Computed values

When BaLa5O8 (space group I-4) is calculated with SevenNet-0 (machine-learned potential), the unit cell volume is 447.9 Å³ and the number of atoms in the cell is 28. When SnSSe (space group Cm) is calculated with PET-OMat-S+D3(BJ) (machine-learned potential), the unit-cell volume is 582.9 Å³ and the number of formula units Z is 8. When the strontium calcium aluminum phosphide Sr2CaAl2P4 (space group C2/m) is calculated with r2SCAN meta-GGA, the volume of the unit cell (Z = 2) is 420.5 Å³. When IrSF (space group C2/m) is calculated with r2SCAN+rVV10, the cell volume V (Z = 4) is 185.6 Å³ and the volume per atom is 15.47 Å³. When Ta4V2TiHf3C10 (space group Pm) is calculated with MACE-MPA-0 (machine-learned potential), the unit cell volume (20 atoms) is 221.0 Å³. We ran r2SCAN meta-GGA on ZrAl3-type Pd3Mn and found that its volume of the conventional unit cell (16 atoms) is 239.4 Å³ and its volume per atom is 14.96 Å³. We ran MACE-MPA-0 (machine-learned potential) on the calcium copper nitride CaCuN (space group P4_2/mmc) and found that its cell volume V (6 atoms) is 92.56 Å³. We ran PBE+D3(BJ) on the niobium selenide NbSe2 (space group P6_3/mmc) and found that its volume of the unit cell is 127.6 Å³ and its number of atoms in the cell is 6. When Sc5Si2Se2 (space group Cmce) is calculated with r2SCAN meta-GGA, the unit cell volume (36 atoms) is 694.4 Å³. We ran r2SCAN meta-GGA on La2YO3 (space group P-3m1) and found that its unit cell volume (Z = 1) is 95.64 Å³ and its volume per atom is 15.94 Å³. When NbTaAs2Sb2 (space group Cm) is calculated with DFT (PBEsol), the unit cell volume (24 atoms) is 478.1 Å³. When Zn2BaSi2O7 (space group Cmcm) is calculated with r2SCAN meta-GGA, the cell volume V is 673.9 Å³ and the number of formula units Z is 4. When MgCoNi3O8 (space group R-3m) is calculated with r2SCAN meta-GGA, the cell volume (hexagonal axes, Z = 3) is 390.2 Å³ and the volume per atom is 10.01 Å³. We ran r2SCAN meta-GGA on the dysprosium gold arsenide Dy3Au3As4 (space group I-43d) and found that its unit cell volume is 850.8 Å³ and its number of atoms in the cell is 40. We ran r2SCAN meta-GGA on the yttrium rhodium aluminum germanide Y2Rh4AlGe3 (space group P-4m2) and found that its unit cell volume is 174.8 Å³ and its number of formula units Z is 1. When the Fe-Pt-Co compound Fe7Pt8Co (space group Cmmm) is calculated with SevenNet-0 (machine-learned potential), the unit cell volume (Z = 2) is 443.3 Å³ and the volume per atom is 13.85 Å³. We ran DFT (PBEsol) on the molybdenum aluminum ruthenium nitride Mo4AlRuN2 (space group P-6m2) and found that its unit cell volume is 99.23 Å³, its number of atoms in the cell is 8 and its volume per atom is 12.40 Å³. When the potassium indium oxide KInO2 (space group Pbca) is calculated with r2SCAN meta-GGA, the conventional cell volume (64 atoms) is 1126 Å³ and the volume per atom is 17.60 Å³. We ran r2SCAN+rVV10 on Rb2Bi3 (space group Immm) and found that its cell volume is 410.2 Å³ and its number of formula units Z is 2. We ran r2SCAN meta-GGA on the potassium niobium oxide KNb4O6 (space group P4/mmm) and found that its volume of the conventional unit cell is 141.9 Å³, its number of atoms in the cell is 11 and its volume per atom is 12.90 Å³. When the Mg-Zn-Cd-In compound Mg4Zn3CdIn4 (space group P-43m) is calculated with PET-OMat-S (machine-learned potential), the unit-cell volume is 279.4 Å³ and the number of atoms in the cell is 12. We ran DFT (PBEsol) on Cu2P2O7 (space group P2_1/c) and found that its unit cell volume (Z = 2) is 238.9 Å³. When the barium calcium hafnium oxide Ba4Ca2HfO8 (space group I4/mmm) is calculated with DFT-LDA, the unit cell volume (Z = 2) is 546.1 Å³. When the Mo-Zn-Ga compound MoZn3Ga3 (space group R-3m) is calculated with r2SCAN meta-GGA, the unit cell volume (hexagonal axes) is 334.9 Å³, the number of atoms in the cell is 21 and the volume per atom is 15.95 Å³.